First-principles data

Q: What does DFT-r2SCAN give for ScPd5B (P4/mmm)?
A: The absolute value of eQV_zz/h at the boron nucleus is 0.053 MHz and the position of the highest-frequency peak in the boron NQR spectrum is 0.027 MHz.